First-principles data

rock-salt GaN by SG4 -> volume of the conventional unit cell (8 atoms) 74.97 Å³
In6TeO12 (space group R-3) by r2SCAN -> volume of the conventional unit cell (hexagonal axes) 701.1 Å³, number of formula units Z 3
Ag3Cr3Se2STe3 (space group Cm) by PBEsol -> unit cell volume (24 atoms) 534.0 Å³, volume per atom 22.25 Å³
V2Ir3Al (space group P4/mmm) by TM (remark: doubtful: the cell isn't fully relaxed) -> unit cell volume 81.16 Å³, number of formula units Z 1
Na2LaBiTe4 (space group P2/m) by r2SCAN+rVV10 -> volume of the conventional unit cell (Z = 1) 265.9 Å³
ordered Zr0.5Ti0.5O2 (space group Pmma) by PBEsol -> volume of the conventional unit cell 152.6 Å³, number of atoms in the cell 12
YGaN2 (space group Pna21) by r2SCAN -> volume of the conventional unit cell 229.0 Å³, number of atoms in the cell 16
Sr2ScNbO6 (space group R-3) by r2SCAN+D3(BJ)-ATM -> unit cell volume (hexagonal axes) 390.8 Å³, number of formula units Z 3, volume per atom 13.03 Å³
Ti5Os2O2 (space group P4/mmm) by r2SCAN -> conventional cell volume (18 atoms) 227.7 Å³, volume per atom 12.65 Å³
NbCrC (space group P4/nmm) by PBEsol -> cell volume (6 atoms) 67.98 Å³
YIn2GaN4 (space group Pmm2) by r2SCAN+rVV10 -> unit cell volume (Z = 1) 119.1 Å³, volume per atom 14.88 Å³
Ti2CuH2 (space group I4/mmm) by r2SCAN -> cell volume V 99.80 Å³, number of atoms in the cell 10, volume per atom 9.980 Å³
La5Ti4RuO18 (space group R3) by r2SCANh -> cell volume (hexagonal axes) 1040 Å³, number of atoms in the cell 84
TiNi2Si2 (space group I4/mmm) by LDA -> cell volume V 123.7 Å³, number of formula units Z 2, volume per atom 12.37 Å³
TaWO4 (space group P-421m) by r2SCAN -> unit-cell volume 138.4 Å³, number of formula units Z 2
CsYRu4As4 (space group P4/mmm) by PBE -> unit cell volume (10 atoms) 215.4 Å³